Calculated properties

Formula & Space group & Theory & Result \\
\hline
Cu9Se8 & R3m & r2SCAN & plasma energy 4.26 eV; √⟨v_F²⟩ 4.24 ×10⁵ m/s; ρ0 × λ 12.2 ×10⁻¹⁶ Ω m²; ħω_p,min 3.37 eV; largest intraband plasma frequency 4.64 eV; resistivity–mean free path product along the best axis 10.2 ×10⁻¹⁶ Ω m² \\
orthorhombic WMo2 & Cmmm & r2SCAN & plasma energy 7.34 eV; √⟨v_F²⟩ 7.94 ×10⁵ m/s; ρ0 × λ 7.62 ×10⁻¹⁶ Ω m²; ħω_p,min 7.14 eV; largest intraband plasma frequency 7.48 eV; resistivity–mean free path product along the best axis 7.28 ×10⁻¹⁶ Ω m² \\
orthorhombic NiBi & Cmcm & r2SCAN & plasma energy 5.68 eV; √⟨v_F²⟩ 6.08 ×10⁵ m/s; ρ0 × λ 9.90 ×10⁻¹⁶ Ω m²; ħω_p,min 5.28 eV; largest intraband plasma frequency 6.29 eV; resistivity–mean free path product along the best axis 8.45 ×10⁻¹⁶ Ω m² \\
C15 YbRh2 & - & r2SCAN & plasma energy 3.16 eV; √⟨v_F²⟩ 1.63 ×10⁵ m/s; ρ0 × λ 11.2 ×10⁻¹⁶ Ω m² \\
Pt3Zn2Al & P-3m1 & r2SCAN & plasma energy 7.42 eV; √⟨v_F²⟩ 8.76 ×10⁵ m/s; ρ0 × λ 8.23 ×10⁻¹⁶ Ω m²; ħω_p,min 7.24 eV; largest intraband plasma frequency 7.51 eV; resistivity–mean free path product along the best axis 8.03 ×10⁻¹⁶ Ω m² \\
Nb2GaC MAX phase & P63/mmc & r2SCAN & plasma energy 4.52 eV; √⟨v_F²⟩ 5.07 ×10⁵ m/s; ρ0 × λ 13.4 ×10⁻¹⁶ Ω m²; ħω_p,min 2.83 eV; largest intraband plasma frequency 5.17 eV; resistivity–mean free path product along the best axis 10.8 ×10⁻¹⁶ Ω m² \\
hexagonal Zr5CoSn3 & P6_3/mcm & r2SCAN & plasma energy 2.71 eV; √⟨v_F²⟩ 2.83 ×10⁵ m/s; ρ0 × λ 20.9 ×10⁻¹⁶ Ω m²; ħω_p,min 1.93 eV; largest intraband plasma frequency 3.81 eV; resistivity–mean free path product along the best axis 11.1 ×10⁻¹⁶ Ω m² \\
monoclinic Sr2Ir2Sn & C2/c & r2SCAN & plasma energy 1.68 eV; √⟨v_F²⟩ 3.66 ×10⁵ m/s; ρ0 × λ 68.9 ×10⁻¹⁶ Ω m²; ħω_p,min 1.24 eV; largest intraband plasma frequency 2.26 eV; resistivity–mean free path product along the best axis 39.9 ×10⁻¹⁶ Ω m² \\
awaruite (FeNi3) & - & r2SCAN & plasma energy 6.97 eV; √⟨v_F²⟩ 5.80 ×10⁵ m/s; ρ0 × λ 8.19 ×10⁻¹⁶ Ω m²; spin polarization P of the electric current 72 % \\
Y3Sc3NiTe2 & P-62m & r2SCAN & plasma energy 2.02 eV; √⟨v_F²⟩ 1.86 ×10⁵ m/s; ρ0 × λ 25.7 ×10⁻¹⁶ Ω m²; ħω_p,min 1.44 eV; largest intraband plasma frequency 2.85 eV; resistivity–mean free path product along the best axis 14.2 ×10⁻¹⁶ Ω m² \\
monoclinic Ba3Sn2Bi2 & C2/m & r2SCAN+rVV10 & plasma energy 1.76 eV; √⟨v_F²⟩ 4.11 ×10⁵ m/s; ρ0 × λ 68.0 ×10⁻¹⁶ Ω m²; ħω_p,min 1.20 eV; largest intraband plasma frequency 2.02 eV; resistivity–mean free path product along the best axis 52.9 ×10⁻¹⁶ Ω m² \\
BaZnGa & P-6m2 & r2SCAN & plasma energy 4.29 eV; √⟨v_F²⟩ 5.34 ×10⁵ m/s; ρ0 × λ 16.3 ×10⁻¹⁶ Ω m²; ħω_p,min 1.98 eV; largest intraband plasma frequency 5.07 eV; resistivity–mean free path product along the best axis 12.3 ×10⁻¹⁶ Ω m² \\
orthorhombic YNi4In & Cmmm & r2SCAN & plasma energy 3.99 eV; √⟨v_F²⟩ 3.81 ×10⁵ m/s; ρ0 × λ 12.6 ×10⁻¹⁶ Ω m²; ħω_p,min 3.96 eV; largest intraband plasma frequency 4.03 eV; resistivity–mean free path product along the best axis 11.9 ×10⁻¹⁶ Ω m² \\
rhombohedral YZrZn17 & R3m & r2SCAN & plasma energy 3.94 eV; √⟨v_F²⟩ 6.86 ×10⁵ m/s; ρ0 × λ 22.7 ×10⁻¹⁶ Ω m²; ħω_p,min 3.87 eV; largest intraband plasma frequency 4.07 eV; resistivity–mean free path product along the best axis 22.4 ×10⁻¹⁶ Ω m² \\
monoclinic PmTbIn2Te4 & P2/m & r2SCAN+rVV10 & plasma energy 0.42 eV; √⟨v_F²⟩ 3.01 ×10⁵ m/s; ħω_p,min 0.42 eV; largest intraband plasma frequency 0.43 eV; resistivity–mean free path product along the best axis 876 ×10⁻¹⁶ Ω m² \\
cubic YAg3Ti4O12 & Im-3 & r2SCAN & plasma energy 1.53 eV; √⟨v_F²⟩ 2.03 ×10⁵ m/s; ρ0 × λ 43.0 ×10⁻¹⁶ Ω m²; spin polarization P of the electric current -100 % \\
Y2Ga & Pnma & r2SCAN & plasma energy 2.00 eV; √⟨v_F²⟩ 2.45 ×10⁵ m/s; ρ0 × λ 33.0 ×10⁻¹⁶ Ω m²; ħω_p,min 1.76 eV; largest intraband plasma frequency 2.27 eV; resistivity–mean free path product along the best axis 24.8 ×10⁻¹⁶ Ω m² \\
Mn3I7Br & P3m1 & r2SCAN+U+rVV10 & plasma energy 1.20 eV; √⟨v_F²⟩ 1.44 ×10⁵ m/s; ρ0 × λ 55.9 ×10⁻¹⁶ Ω m²; ħω_p,min 1.01 eV; largest intraband plasma frequency 1.28 eV; resistivity–mean free path product along the best axis 53.2 ×10⁻¹⁶ Ω m² \\
cubic TbRh3C & Pm-3m & r2SCAN & plasma energy 2.20 eV; √⟨v_F²⟩ 5.11 ×10⁵ m/s; ρ0 × λ 61.8 ×10⁻¹⁶ Ω m² \\
tetragonal Ag4Au5Zn & P4/mmm & r2SCAN & plasma energy 8.06 eV; √⟨v_F²⟩ 12.7 ×10⁵ m/s; ρ0 × λ 9.98 ×10⁻¹⁶ Ω m²; ħω_p,min 7.61 eV; largest intraband plasma frequency 8.28 eV; resistivity–mean free path product along the best axis 9.12 ×10⁻¹⁶ Ω m² \\
epsilon-Cu3Sb & Pmmn & r2SCAN & plasma energy 4.81 eV; √⟨v_F²⟩ 7.01 ×10⁵ m/s; ρ0 × λ 15.9 ×10⁻¹⁶ Ω m²; ħω_p,min 4.35 eV; largest intraband plasma frequency 5.06 eV; resistivity–mean free path product along the best axis 14.6 ×10⁻¹⁶ Ω m² \\
orthorhombic Mg5Ag2Ga & Pbam & r2SCAN & plasma energy 5.10 eV; √⟨v_F²⟩ 8.08 ×10⁵ m/s; ρ0 × λ 16.4 ×10⁻¹⁶ Ω m²; ħω_p,min 4.82 eV; largest intraband plasma frequency 5.31 eV; resistivity–mean free path product along the best axis 15.5 ×10⁻¹⁶ Ω m² \\
Zr4IrCu & P4/mmm & r2SCAN & plasma energy 3.39 eV; √⟨v_F²⟩ 3.67 ×10⁵ m/s; ρ0 × λ 17.1 ×10⁻¹⁶ Ω m²; ħω_p,min 2.45 eV; largest intraband plasma frequency 3.78 eV; resistivity–mean free path product along the best axis 14.2 ×10⁻¹⁶ Ω m² \\
monoclinic Pd4Pt2Bi & C2/m & r2SCAN & plasma energy 3.79 eV; √⟨v_F²⟩ 3.12 ×10⁵ m/s; ρ0 × λ 12.2 ×10⁻¹⁶ Ω m²; ħω_p,min 3.43 eV; largest intraband plasma frequency 4.03 eV; resistivity–mean free path product along the best axis 11.8 ×10⁻¹⁶ Ω m² \\